DFT results

r²SCAN predicts that Ag2BaLa in #11 has a hull distance of 48 meV atom⁻¹, an E_coh per atom of 3.15 eV/atom, a density of states at the Fermi level of 0.92 per eV per atom, a bare linear specific-heat coefficient γ_b of 8.64 mJ/(mol K²) and a mass density of 6.44 g/cm³.
r²SCAN predicts that Al2HfMn in #63 has a hull distance of 89 meV atom⁻¹, an E_coh per atom of 4.55 eV/atom, a density of states at the Fermi level of 0.26 per eV per atom, a bare linear specific-heat coefficient γ_b of 2.44 mJ/(mol K²), a mass density of 7.22 g/cm³ and a formation energy per atom including spin-orbit coupling of -0.359 eV/atom.
r²SCAN gives Y2Pt4In3Si in P-4m2 a hull distance of 229 meV atom⁻¹, an E_coh per atom of 5.07 eV/atom, a density of states at the Fermi level of 0.32 per eV per atom, a bare linear specific-heat coefficient γ_b of 7.6 mJ/(mol K²), a mass density of 10.78 g/cm³ and a formation energy per atom including spin-orbit coupling of -0.773 eV/atom.
r²SCAN predicts that B5Na3Pt9 in #63 has a hull distance of 0.0 meV atom⁻¹, an E_coh per atom of 5.50 eV/atom, a density of states at the Fermi level of 0.12 per eV per atom, a bare linear specific-heat coefficient γ_b of 4.9 mJ/(mol K²), a mass density of 12.92 g/cm³ and a formation energy per atom including spin-orbit coupling of -0.451 eV/atom.